Ca2Ga3GePt2 in #8 was studied in r2SCAN, where its elastic constant (C11) equals 113 GPa, its elastic constant (C12) equals 59.4 GPa, its elastic constant (C13) equals 29.7 GPa, its elastic constant (C22) equals 177 GPa, its elastic constant (C23) equals 89.4 GPa and its elastic constant (C33) equals 108 GPa. Within r2SCAN, GaIr4Si3Y2 in #115 is found to have an elastic constant (C11) of 247 GPa, an elastic constant (C12) of 167 GPa, an elastic constant (C13) of 147 GPa, an elastic constant (C33) of 271 GPa, an elastic constant (C44) of 61.8 GPa and an elastic constant (C66) of 71.5 GPa. Within r2SCAN, CuPd5Sc4 in #123 is found to have an elastic constant (C11) of 158 GPa, an elastic constant (C12) of 110 GPa, an elastic constant (C13) of 115 GPa, an elastic constant (C33) of 147 GPa, an elastic constant (C44) of 48.7 GPa and an elastic constant (C66) of 58.7 GPa. Within r2SCAN+U, brownmillerite Fe2O5Sr2 in #57 is found to have an elastic constant (C11) of 212 GPa, an elastic constant (C12) of 68.7 GPa, an elastic constant (C13) of 93.4 GPa, an elastic constant (C22) of 203 GPa, an elastic constant (C23) of 112 GPa and an elastic constant (C33) of 189 GPa. Within r2SCAN, PSc2Zr in #63 is found to have an elastic constant (C44) of 47.9 GPa, an elastic constant (C55) of 85.0 GPa and an elastic constant (C66) of 71.3 GPa. Within r2SCAN, BC2Sc2 in #139 is found to have an elastic constant (C11) of 309 GPa, an elastic constant (C12) of 71.3 GPa, an elastic constant (C13) of 36.4 GPa, an elastic constant (C33) of 430 GPa, an elastic constant (C44) of 31.1 GPa and an elastic constant (C66) of 124 GPa. BaCa2O5Ru in #71 was studied in r2SCAN, where its elastic constant (C44) equals 60.0 GPa, its elastic constant (C55) equals 72.2 GPa and its elastic constant (C66) equals 39.2 GPa. Within r2SCAN+rVV10, As2BRb3 in #15 is found to have an elastic constant (C11) of 30.8 GPa, an elastic constant (C12) of 12.1 GPa, an elastic constant (C13) of 14.1 GPa, an elastic constant (C22) of 27.0 GPa, an elastic constant (C23) of 12.6 GPa and an elastic constant (C33) of 31.0 GPa. Within r2SCAN, Ca8GaZn2 in #12 is found to have an elastic constant (C11) of 40.3 GPa, an elastic constant (C12) of 13.0 GPa, an elastic constant (C13) of 15.8 GPa, an elastic constant (C22) of 49.6 GPa, an elastic constant (C23) of 17.6 GPa and an elastic constant (C33) of 45.0 GPa. Within r2SCAN, Al5CoLa in #123 is found to have an elastic constant (C11) of 187 GPa, an elastic constant (C12) of 41.2 GPa, an elastic constant (C13) of 36.0 GPa, an elastic constant (C33) of 195 GPa, an elastic constant (C44) of 61.6 GPa and an elastic constant (C66) of 67.7 GPa. La2Pd5Pt5 in #47 was studied in r2SCAN, where its elastic constant (C11) equals 273 GPa, its elastic constant (C12) equals 122 GPa, its elastic constant (C13) equals 113 GPa, its elastic constant (C22) equals 263 GPa, its elastic constant (C23) equals 130 GPa and its elastic constant (C33) equals 251 GPa. O5SnSr2Zn in #36 was studied in r2SCAN, where its elastic constant (C44) equals 61.7 GPa, its elastic constant (C55) equals 43.4 GPa and its elastic constant (C66) equals 59.9 GPa. Within r2SCAN, AlAs2LiO7 in #5 is found to have an elastic constant (C46) of 22.9 GPa. Within r2SCAN+rVV10, AlBiGaSe4 in #126 is found to have an elastic constant (C11) of 52.5 GPa, an elastic constant (C12) of 3.1 GPa, an elastic constant (C13) of 11.5 GPa, an elastic constant (C33) of 87.2 GPa, an elastic constant (C44) of 19.1 GPa and an elastic constant (C66) of 14.5 GPa. Within r2SCAN, AuLa2Si2 in #12 is found to have an elastic constant (C46) of -9.8 GPa. LaNi4ZnGa2 in R-3m was studied in r2SCAN, where its elastic constant (C11) equals 183 GPa, its elastic constant (C12) equals 133 GPa, its elastic constant (C13) equals 63.7 GPa, its elastic constant (C33) equals 185 GPa, its elastic constant (C44) equals 31.2 GPa and its elastic constant (C14) equals -10.1 GPa. Within r2SCAN+U, MgFe2NbO6 in P1 is found to have an elastic constant (C24) of 7.8 GPa, an elastic constant (C25) of 0.4 GPa, an elastic constant (C26) of -0.2 GPa, an elastic constant (C34) of 1.5 GPa, an elastic constant (C35) of -10.7 GPa and an elastic constant (C36) of 0.0 GPa. Within r2SCAN, ScTi2Sb in Cmcm is found to have an elastic constant (C11) of 134 GPa, an elastic constant (C12) of 60.0 GPa, an elastic constant (C13) of 95.7 GPa, an elastic constant (C22) of 171 GPa, an elastic constant (C23) of 64.9 GPa and an elastic constant (C33) of 128 GPa. NbPdW in #129 was studied in r2SCAN, where its elastic constant (C11) equals 338 GPa, its elastic constant (C12) equals 207 GPa, its elastic constant (C13) equals 177 GPa, its elastic constant (C33) equals 315 GPa, its elastic constant (C44) equals 93.2 GPa and its elastic constant (C66) equals 103 GPa. Co6P4Zn in #187 was studied in r2SCAN, where its elastic constant (C11) equals 360 GPa, its elastic constant (C12) equals 151 GPa, its elastic constant (C13) equals 158 GPa, its elastic constant (C33) equals 319 GPa and its elastic constant (C44) equals 63.4 GPa. Within r2SCAN, ZnAl5 in P4/mmm is found to have an elastic constant (C11) of 153 GPa, an elastic constant (C12) of 64.3 GPa, an elastic constant (C13) of 65.6 GPa, an elastic constant (C33) of 137 GPa, an elastic constant (C44) of 40.8 GPa and an elastic constant (C66) of 41.6 GPa. Within r2SCAN, CoGe3Y in #65 is found to have an elastic constant (C11) of 188 GPa, an elastic constant (C12) of 83.5 GPa, an elastic constant (C13) of 47.1 GPa, an elastic constant (C22) of 240 GPa, an elastic constant (C23) of 66.4 GPa and an elastic constant (C33) of 183 GPa. Within r2SCAN+rVV10, C2H5Cu2N5O5S in #14 is found to have an elastic constant (C44) of 26.7 GPa, an elastic constant (C55) of 18.0 GPa, an elastic constant (C66) of 14.1 GPa, an elastic constant (C15) of -14.5 GPa, an elastic constant (C25) of 3.4 GPa and an elastic constant (C35) of -9.1 GPa. Cl2Tl in #88 was studied in r2SCAN+rVV10, where its elastic constant (C16) equals -4.0 GPa.